When antifluorite Rb2S [Fm-3m] is calculated with PBE+D3(BJ), the unit cell volume is 457.6 Å³, the number of formula units Z is 4 and the volume per atom is 38.13 Å³. When AgCuMgSiS4 [Pc, #7] is calculated with r2SCAN meta-GGA, the conventional cell volume is 321.3 Å³, the number of formula units Z is 2 and the volume per atom is 20.08 Å³. When GaBP2 [P-4m2, #115] is calculated with LC-ωPBE, the volume of the unit cell is 60.28 Å³ and the number of formula units Z is 1. We ran DFT (PBE) on cesium tin triiodide (CsSnI3) [Pnma, #62] (remark: it relaxed far from the starting structure) and found that its cell volume V (Z = 4) is 971.4 Å³.